| Compound | Space group | Method | Average local spin moment of vanadium inside atom-centered spheres [Bohr magnetons] |
|---|---|---|---|
| Ta6VMn5 | Cmmm | r2SCAN | 1.03 |